Formula  Symmetry  Case  Functional  Result
Ge$_4$LaNi$_9$  I4/mcm, no. 140  -  r2SCAN meta-GGA  unscreened plasma energy of free electrons 2.83 eV; least unscreened plasma energy over polarisations 2.57 eV; lowest plasmon 15.95 eV; plasmonic quality −ε1/ε2 at 633 nm 0.16; sunlight absorbed by an opaque piece 40 %; daylight through a 10 nm film 31 %
AlSi$_2$  I4$_1$/amd, no. 141  spin-orbit: if heavy  linear response in r²SCAN  electron-phonon coupling λ 0.45